First-principles data

Task: estimate the DFT (r2SCAN) result for Pt2S4Sb (space group No. 88).
Answer: E_above_hull 61 meV per atom, crystal binding energy relative to isolated atoms 4.05 eV atom⁻¹, density of states at the Fermi level 0.32 per eV per atom, bare electronic specific heat coefficient γ 5.32 mJ/(mol K²), theoretical density 7.90 g/cm^3 and ΔHf (incl. SOC) -0.364 eV atom⁻¹

Q: What does PBEsol+DMFT give for CuNbTe2 (space group No. 11)?
A: The Sommerfeld coefficient γ is 4.024 mJ/(mol K²).